First-principles data

Within r²SCAN with spin-orbit coupling, self-consistent, MnFe4B2P [I4/mcm, No. 140] is found to have a self-consistent anisotropy constant K in r2SCAN of -0.20 MJ/m³ and a self-consistent anisotropy energy per magnetic atom in r2SCAN of -0.019 meV.